* amorphous germanium-antimony-tellurium (21 at.% Ge, 23 at.% Sb and 56 at.% Te): r2SCAN with HSE06's shift (remark: a learned potential made the glass; this method failed a lab check: Tauc gap, between like materials) calculated Tauc gap 0.504 eV
* amorphous Hf48Al40La12 oxide: r2SCAN with HSE06's shift (remark: a learned potential made the glass) calculated Tauc gap 5.756 eV, refractive index at a wavelength of 633 nm 1.933
* amorphous Si19.2B17.7O59.3N3.8: r2SCAN with HSE06's shift (remark: a learned potential made the glass) calculated Tauc gap 6.710 eV, refractive index at a wavelength of 633 nm 1.499
* amorphous Sb34As23Se43: r2SCAN with HSE06's shift (remark: a learned potential made the glass; this method failed a lab check: Tauc gap, between like materials) calculated Tauc gap 1.008 eV
* amorphous Si-Hf-Al-O (cation ratio Si:Hf:Al = 39:37:24): r2SCAN with HSE06's shift (remark: a learned potential made the glass) calculated Tauc gap 6.06 eV, refractive index at a wavelength of 633 nm 1.727
* amorphous gallium-indium-tellurium (17 at.% Ga, 13 at.% In and 70 at.% Te): r2SCAN with HSE06's shift (remark: a learned potential made the glass; this method failed a lab check: Tauc gap, between like materials) calculated Tauc gap 0.804 eV
* amorphous Ge34S36Te30: r2SCAN with HSE06's shift (remark: a learned potential made the glass; this method failed a lab check: Tauc gap, between like materials) calculated Tauc gap 0.941 eV
* amorphous germanium-arsenic-tellurium (6 at.% Ge, 22 at.% As and 72 at.% Te): r2SCAN with HSE06's shift (remark: a learned potential made the glass; this method failed a lab check: Tauc gap, between like materials) calculated Tauc gap 0.695 eV